Q: What does PET-OMAD-S (machine-learned potential) give for MoW3Ru10Cu2 (Imm2, #44)?
A: The volume of the conventional unit cell is 435.7 Å³ and the number of formula units Z is 2.

Task: estimate the GGA-PBE result for In2BAlSb4 (Pm, #6).
Answer: volume of the conventional unit cell (8 atoms) 240.0 Å³